Compound & Symmetry & System & Method & Remark & Result \\
\hline
HfZrN2 & P4/mmm & (110)-oriented surface & r²SCAN & - & work function φ 2.10 eV \\
NaBaFe4As4 & Cmmm & - & r²SCAN & - & NN Fe–As separation 2.43 Å; NN Na–As separation 3.27 Å; NN Ba–As separation 3.34 Å \\
CrTiN & P4/nmm & - & r²SCAN & - & real part of the dielectric constant at a wavelength of 633 nm 9.9; imaginary part of the dielectric function at 633 nm 22 \\
CsInBr3 & P-1 & (001)-oriented surface, 8.7-Å-thick slab & SevenNet-l3i5 (machine-learned potential) & - & surface formation energy 0.05 J m⁻² \\
Ba2CrMoO6 & I4/mmm & - & r2SCAN+U & - & vibrational free energy F_vib at T = 50 K 59 meV per atom; vibrational free energy F_vib at T = 100 K 58 meV per atom; vibrational free energy F_vib at T = 200 K 48 meV per atom; vibrational free energy F_vib at T = 298 K 31 meV per atom; vibrational free energy F_vib at T = 600 K -61 meV per atom; vibrational free energy F_vib at T = 1000 K -239 meV per atom \\
Cd4SeS3 & R3m & S on the Cd site, 3a site at (0, 0, 0.5) & HSE06 & further charges may be stable & ε(0/1+) − E_v 0.45 eV; E_c − ε(0/1+) 1.27 eV; ε(1−/0) − E_v 1.55 eV; E_c − ε(1−/0) 0.17 eV \\
Co2NiPtAl4 & R-3m & - & r²SCAN & - & unscreened free-carrier plasma energy ħω_p 5.85 eV; lowest bare plasma energy over all polarisations 5.75 eV; lowest plasmon energy 19.90 eV; percentage of solar radiation absorbed by an opaque slab 45 %; light transmittance τ_v of a 10 nm layer 36 %; hyperbolic window width 0.00 eV \\
W2MoS6 & Cm & under biaxial strain of +2.4% in the (001) plane, other dimensions fixed & rVV10 & - & lowest optical-branch frequency at the BZ center (negative for an imaginary mode) 103.1 cm-1 \\
cubic NaCl (110)/rhombohedral LaAlO3 (11-20), lattice match 3 & - & - & r2SCAN+rVV10 & - & work of separation per unit area 1.01 J m⁻²; minimum atom–atom distance between film and substrate 2.42 Å; interfacial dipole energy 0.164 eV \\
BeZn3Se4 & P-43m & - & HSE06 & - & CBM effective mass 0.16 m₀ \\
U4B3C5 & Pmm2 & - & r²SCAN & - & E_f -0.45 eV atom⁻¹ \\
CuP2TeO8 & P21/m & - & r²SCAN & - & NN P–O separation 1.50 Å; NN Cu–O separation 1.87 Å; NN Te–O separation 1.90 Å \\
single-layer GaS/Ru (10-11) & - & - & r2SCAN+rVV10 & - & unrelaxed interfacial cleavage energy 1.258 J m⁻²; out-of-plane spacing between the 2D layer and the electrode 2.066 Å; WF of the contact 5.076 eV; vacuum level change (sheet-covered minus bare surface) -0.687 eV \\
UAuSi & P-6m2 & - & r²SCAN & - & quadrupole asymmetry parameter for silicon 0.12 \\
SnS2 on PtS2 & - & - & r2SCAN+rVV10 & - & interfacial binding energy (E_b) 13.37 meV/Å^2; d_interlayer 3.397 Å; interface dipole potential step -0.057 eV \\
strontium gallate (SrGa2O4) & P21/c & neutral Sr vacancy, 4e site (0.46, 0.74, 0.15), under Sr-rich conditions & r²SCAN & - & E_f (unrelaxed) 11.70 eV; change in net magnetic moment 2 Bohr magnetons \\
Pd6Bi & R-3m & - & r²SCAN & - & average volume per atom 16.2 Å3/atom \\
B1 ThSe (100)/tetragonal Zr5Te4 (110) & - & - & r2SCAN+rVV10 & - & work of separation per unit area 0.996 J m⁻²; minimum atom–atom distance between film and substrate 2.78 Å; CPD -0.956 eV \\
Tl6SePo2 & C2/m & - & PET-MAD-S 1.6 (machine-learned potential) & - & average volume per atom 39.2 Å3/atom \\
Sr2AlSn2 & Ibam & - & r²SCAN & - & Sr 4d PDOS at E_F (states/eV/Sr atom) 0.37; Al 3p PDOS at E_F (states/eV/Al atom) 0.051; Sn 5s PDOS at E_F (states/eV/Sn atom) 0.011; Sn 5p PDOS at E_F (states/eV/Sn atom) 1.07 \\
AuSi2As4 & I-42m & - & r²SCAN & - & quadrupole asymmetry parameter for silicon 0.00; main component V_zz of the EFG tensor at As 11.8 ×10²¹ V/m²; quadrupole asymmetry parameter for arsenic 0.47; magnitude of the As quadrupole coupling constant 89.0 MHz; highest NQR transition frequency for As 46.1 MHz \\
C13H14Cl2CoN2 & Imm2 & - & r2SCAN+rVV10 & - & maximum phonon frequency 3452 cm-1; maximum longitudinal phonon frequency at the Gamma point 3452 cm-1; phonon band center 1145 cm-1; Debye temperature Θ_D based on the mean phonon frequency ⟨ω⟩ 2197 K; largest phonon band gap 1400 cm-1; ZPE 213.0 meV per atom \\
HfFe3Ge2 & P63/mmc & - & r²SCAN & - & DOS at the Fermi level (SOC included) 0.56 per eV per atom \\
TlYbS2 & R-3m & - & r²SCAN & - & main component V_zz of the EFG tensor at Tl -7.36 ×10²¹ V/m²; quadrupole asymmetry parameter for thallium 0.08; main component V_zz of the EFG tensor at S 4.31 ×10²¹ V/m²; quadrupole asymmetry parameter for sulfur 0.05; magnitude of the S quadrupole coupling constant 7.23 MHz; highest NQR transition frequency for S 3.62 MHz \\
K3Ba2UTe6 & C2/m & - & r2SCAN+rVV10 & - & hole eff. mass (3° from a) 1.2 m₀; hole effective mass along b 1.8 m₀; hole effective mass at 3° from the c* axis 5.0 m₀ \\
BiCu3O2(SeO3)2Br & Pmmn & - & r2SCAN+rVV10 & - & 11 component of the elastic stiffness tensor in Voigt notation 117 GPa; 12 component of the elastic stiffness tensor in Voigt notation 72.2 GPa; 13 component of the elastic stiffness tensor in Voigt notation 42.1 GPa; 22 component of the elastic stiffness tensor in Voigt notation 130 GPa; 23 component of the elastic stiffness tensor in Voigt notation 40.4 GPa; 33 component of the elastic stiffness tensor in Voigt notation 90.2 GPa \\
HfTi3 & P63/mmc & - & the RPA on formation and cohesion (on r2SCAN's orbitals) & from hcp Ti & RPA formation energy 0.01 eV atom⁻¹ \\
Ac2CdMnO6 & C2/m & - & HSE06 & - & computed E_g (direct) 3.45 eV; computed band gap with SOC 3.26 eV \\
Fe4Al3 & - & thin film exposing the (001) face, approximately 10 Å thick, {100} in cubic notation, with gallium replacing the outermost aluminum & GGA-PBEsol & - & DOS near E_F (about ±0.2 eV) 0.690 states/eV per atom; near-E_F spin polarization -19.63 %; highest spin moment of any atom 2.167 Bohr magnetons \\
MnAl3 & P42/mnm & under biaxial strain of +1.6% in the (001) plane, other dimensions fixed & MN15-L & - & DOS near E_F (about ±0.4 eV) 0.493 states/eV per atom; near-E_F spin polarization -47.79 %; highest spin moment of any atom 2.553 Bohr magnetons \\
K4GeBr6 & P4/mnc & - & r2SCAN+rVV10 & - & ab-plane hole mass 20 m₀; c-axis hole effective mass 0.32 m₀ \\
CdInPTe & R3m & - & GGA-PBEsol & - & average volume per atom 29.4 Å3/atom \\